First-principles data

Crystal & Space group & System & Theory & Electronic density of states near the Fermi level (within about 0.4 eV) [states/eV per atom] \\
\hline
W$_2$TiMoTe$_8$ & P3m1 & - & rev-vdW-DF2 & 0.331 \\
ZrPd$_5$As & P4/mmm & As$_{Pd}^{0}$ center (11-fold site), supercell of 28 atoms & TM & 0.457 \\